Within RPBE, PtCo7(111) surface (No. 225) is found to have a ΔE_ads of undissociated N2 at the RPBE level of -0.23 eV.

Within vdW-DF-cx, La2PtCuZn4 (Amm2) (remark: doubtful: it includes the strain energy of another functional's geometry) is found to have a formation energy per atom of -0.49 eV atom⁻¹.

MgLa4Al (P4/mmm) was studied in r2SCAN meta-GGA (remark: doubtful), where its electronic density of states near the Fermi level (within about 0.2 eV) equals 1.222 states/eV per atom.

Within r2SCAN+rVV10, BaSeHI (No. 12) is found to have a Ba 5p orbital occupancy per atom of 6.0, a VBM-referenced center of mass of the occupied Ba 5p partial DOS of -12.15 eV, a H 1s orbital occupancy per atom of 0.8, a VBM-referenced center of mass of the occupied H 1s partial DOS of -5.40 eV, a Se 4p orbital occupancy per atom of 5.0 and a VBM-referenced center of mass of the occupied Se 4p partial DOS of -1.23 eV.

AuPd8Sr3 (No. 166) was studied in r2SCAN meta-GGA, where its abs. cross section per particle volume (small sphere in water, 400–700 nm) equals 19 μm²/μm³ and its abs. cross section per particle volume (small sphere in water, 700–1350 nm) equals 5.3 μm²/μm³.

O substituting for F in K2PdF4 (P4/mmm) (1 in 16) was studied in mBEEF, where its net spin magnetisation per cell equals 1 Bohr magnetons and its largest local magnetic moment (spin contribution) equals 0.558 Bohr magnetons.

Within r2SCAN meta-GGA, Sc7AsS5(001) surface (No. 63) (top layer a half-occupied layer of Sc, then S and, on the other side, top layer a half-occupied layer of Sc, then S and Sc) is found to have an average surface formation energy of 1.15 J/m² and a mean tensile surface stress averaged over in-plane directions of 0.2 N/m.

In2Ni9Zr (No. 166) was studied in r2SCAN + spin-orbit coupling, where its Zr orbital magnetic moment (spin quantization axis along c) equals -0.003 Bohr magnetons and its Zr orbital moment for magnetization along the a axis equals -0.003 Bohr magnetons.

Al4PdGe (No. 141) was studied in r2SCAN meta-GGA, where its unscreened Drude ħω_p equals 3.97 eV, its lowest bulk plasmon energy equals 16.04 eV, its solar energy absorption of an opaque layer equals 43 %, its T_vis of a 10 nm film equals 11 %, its width of the hyperbolic frequency range equals 0.00 eV and its interband ε_2 averaged over 800–2500 nm equals 17.

WMn4Al3 (P4/mmm) was studied in r2SCAN meta-GGA, where its ε_2^inter(3 eV) equals 18 and its ε_2^inter(5 eV) equals 9.4.

PtLaRa2O6 (No. 225) was studied in r2SCAN meta-GGA, where its ε_2^inter(0.5 eV) equals 1.7, its ε_2^inter(0.75 eV) equals 0.37, its ε_2^inter(1 eV) equals 0.97, its ε_2^inter(1.25 eV) equals 1.3, its ε_2^inter(1.5 eV) equals 2.7 and its ε_2^inter(2 eV) equals 0.72.

Within HSE06 hybrid DFT, electron carriers in PdNdAs (No. 194) is found to have a maximum power factor divided by relaxation time at 300 K of 4.9 ×10¹⁰ W/(m K² s), a maximum power factor divided by relaxation time at 600 K of 15 ×10¹⁰ W/(m K² s) and a maximum power factor divided by relaxation time at 900 K of 21 ×10¹⁰ W/(m K² s).

SnZnMg4 (No. 166) was studied in r2SCAN meta-GGA, where its plasma frequency equals 5.23 eV, its Fermi-surface rms average of v_F equals 8.18 ×10⁵ m/s, its product of electrical resistivity ρ and carrier mean free path λ equals 15.7 ×10⁻¹⁶ Ω m², its minimum plasma frequency equals 5.19 eV, its ω_p,max equals 5.25 eV and its product of resistivity and electron mean free path along the most favourable axis equals 15.3 ×10⁻¹⁶ Ω m².

Within r2SCAN meta-GGA, SrSO3 (P21/m) (at 600 K) is found to have a median free path of the heat carriers of 4.3 nm, a median phonon group velocity (heat-carrying modes) of 2.7 km/s and a median τ of heat-carrying phonons of 1.4 ps.

Ni3Ba2NaO6 (No. 12) was studied in r2SCAN+U, where its stiffness coefficient c46 equals -4.5 GPa.

PtNbGe(210) surface (No. 62) was studied in r2SCAN meta-GGA, where its surface energy per unit area equals 1.46 J/m².

Within HSE06+D3, Sc3CrO6 (R-3) is found to have a μ_spin(Cr) of 2.45 Bohr magnetons.

C12H26Cl4N2O2Pt (No. 2) was studied in r2SCAN+rVV10, where its m_h* along a equals 2.0 m_e.

Within r2SCAN+U+rVV10, Mn4(C2O4)(PO4)2·2H2O (No. 14) is found to have a distance to the convex hull of 39 meV/atom and a density of 2.98 g/cm³.

Zn2Ni3Y (No. 65) was studied in r2SCAN meta-GGA, where its 4d-projected local density of states at the Fermi level per eV per yttrium atom equals 0.93, its 3d-projected local density of states at the Fermi level per eV per nickel atom equals 0.70 and its 3d-projected local density of states at the Fermi level per eV per zinc atom equals 0.022.

Within r2SCAN+rVV10, the Mössbauer signal from 237Np nuclei in NpGdSe4 (No. 44) is found to have a Np isomer shift δ (vs. NpAl2) of 11 mm/s.

Al2Cd5Te8 (No. 119) was studied in r2SCAN+rVV10, where its magnetization M equals 0.00 μB per atom.

VTiF6 (No. 225) was studied in r2SCAN+U, where its bulk modulus B_0 equals 92 GPa.

TbAl2Si2 (P-3m1) was studied in r2SCAN meta-GGA, where its ε_2^inter(0.5 eV) equals 7.5, its ε_2^inter(0.75 eV) equals 12, its ε_2^inter(1 eV) equals 19, its ε_2^inter(1.25 eV) equals 19, its ε_2^inter(1.5 eV) equals 16 and its ε_2^inter(2 eV) equals 15.

In2Ir3ScZr (No. 6) was studied in DFT (PBEsol), where its formation energy per atom equals -0.59 eV atom⁻¹.

Ge0.48Se0.32S0.2 glass was studied in r2SCAN+rVV10 (remark: a learned potential made the glass; this method failed its lab check; its conductivities tend to be low), where its 100 K thermal conductivity by the Allen-Feldman (AF) method equals 0.179 W m⁻¹ K⁻¹, its 150 K thermal conductivity by the Allen-Feldman (AF) method equals 0.195 W m⁻¹ K⁻¹, its 200 K thermal conductivity by the Allen-Feldman (AF) method equals 0.202 W m⁻¹ K⁻¹, its 250 K thermal conductivity by the Allen-Feldman (AF) method equals 0.206 W m⁻¹ K⁻¹, its 400 K thermal conductivity by the Allen-Feldman (AF) method equals 0.210 W m⁻¹ K⁻¹ and its 500 K thermal conductivity by the Allen-Feldman (AF) method equals 0.211 W m⁻¹ K⁻¹.

Mobile holes (h⁺) in wolframite-type gallium tantalate was studied in HSE06 + spin-orbit coupling, where its maximum power factor divided by relaxation time at 300 K equals 32 ×10¹⁰ W/(m K² s), its maximum power factor divided by relaxation time at 600 K equals 46 ×10¹⁰ W/(m K² s) and its maximum power factor divided by relaxation time at 900 K equals 48 ×10¹⁰ W/(m K² s).

Within DFT (PBEsol), Zn2HgCdTe4 (No. 8) (+1% uniaxial deformation along [100]) is found to have a lowest zone-center optical phonon frequency (negative if imaginary) of 25.22 1/cm.

Within r2SCAN meta-GGA, SnPtPd (No. 194) is found to have an average partial charge on palladium by Bader partitioning of -0.14 e, an average partial charge on platinum by Bader partitioning of -0.86 e and an average partial charge on tin by Bader partitioning of 1.01 e.

GaNi2Tb6 (No. 71) was studied in r2SCAN meta-GGA, where its formation energy per atom equals -0.38 eV atom⁻¹.

Al20Cr2Gd (No. 227) was studied in r2SCAN meta-GGA, where its EFG V_zz (Gd) equals 0.00 ×10²¹ V/m², its EFG V_zz (Cr) equals -1.71 ×10²¹ V/m², its chromium electric field gradient (EFG) asymmetry parameter equals 0.00, its absolute value of eQV_zz/h at the chromium nucleus equals 6.21 MHz and its Cr NQR frequency ν_NQR (highest line) equals 3.10 MHz.

A Hf interstitial (Hf_i) in ordered Hf0.5Zr0.5O2 (No. 115) was studied in r2SCAN with HSE06 band edges (remark: further charges may be stable), where its (4+/2+) thermodynamic transition level above the valence band edge equals 3.66 eV, its (4+/2+) thermodynamic transition level below the conduction band edge equals 2.30 eV, its (2+/+) thermodynamic transition level above the valence band edge equals 4.51 eV, its (2+/+) thermodynamic transition level below the conduction band edge equals 1.45 eV, its (+/0) thermodynamic transition level above the valence band edge equals 4.51 eV and its (+/0) thermodynamic transition level below the conduction band edge equals 1.45 eV.